Crystal; Space group; Case; Theory; Average volume per atom [Å³/atom]
Cu2RaS2; I4/mmm, #139; -; r2SCAN meta-GGA; 20.0
half-Heusler AsLiZn; F-43m, #216; at 8 GPa; GGA-PBEsol; 15.3